{"compound": "TaMn5Al4", "space_group": "P4/mmm", "system": "rhenium-on-manganese substitution (site 2 of 3), 1 out of 20", "method": "r2SCAN+rVV10", "remark": "doubtful: it includes the strain energy of another functional's geometry", "energy of substitution [eV]": -0.46}
{"compound": "Ag2SnSe2Te", "space_group": "Cm", "system": "phosphorus-on-tellurium substitution, 1 out of 6", "method": "PBEsol", "energy of substitution [eV]": 0.49}
{"compound": "Sc3PtAu2In3", "space_group": "P31m", "system": "nickel-on-gold substitution, 1 out of 6", "method": "HSE06", "energy of substitution [eV]": 0.88}
{"compound": "Mg2SiTe4", "space_group": "I-42m", "system": "Ga substituting for Si, 1 in 8", "method": "r2SCAN+D3(BJ)-ATM", "energy of substitution [eV]": 0.21}
{"compound": "Hf3Ir2Au3", "space_group": "P-62m", "system": "Cd substituting for Au, 1 in 9", "method": "HSE06", "remark": "doubtful: it includes the strain energy of another functional's geometry", "energy of substitution [eV]": 0.36}
{"compound": "Cu2ZnGeTe4", "space_group": "I-4", "system": "chromium-on-germanium substitution, 1 out of 4", "method": "r2SCAN+rVV10", "remark": "doubtful: it includes the strain energy of another functional's geometry", "energy of substitution [eV]": 0.14}
{"compound": "Cu3Zn", "space_group": "I4/mmm", "system": "nickel-on-copper substitution (site 2 of 2), 1 out of 24", "method": "PET-OMat-S (machine-learned potential)", "energy of substitution [eV]": -0.15}
{"compound": "AgS2", "space_group": "Cc", "system": "arsenic-on-sulfur substitution (site 4 of 4), 1 out of 24", "method": "PBEsol", "energy of substitution [eV]": 1.05}
{"compound": "ZrNi2Si2", "space_group": "I4/mmm", "system": "rhenium-on-nickel substitution, 1 out of 10", "method": "BEEF-vdW", "remark": "doubtful: it includes the strain energy of another functional's geometry", "energy of substitution [eV]": 1.30}
{"compound": "ilmenite nickel titanate", "system": "scandium-on-titanium substitution, 1 out of 8", "method": "r2SCAN+rVV10", "remark": "not the ground state", "energy of substitution [eV]": 1.01}
{"compound": "Mg3Rh3Bi", "space_group": "R-3m", "system": "Au substituting for Bi, 1 in 4", "method": "r2SCAN+rVV10", "remark": "doubtful: it includes the strain energy of another functional's geometry", "energy of substitution [eV]": -0.27}
{"compound": "Ag2CdSnSSe3", "space_group": "Cm", "system": "I substituting for Se (site 2 of 2), 1 in 12", "method": "HSE06", "remark": "doubtful: a missing or small moment may come from starting with too little spin, or none", "energy of substitution [eV]": 0.87}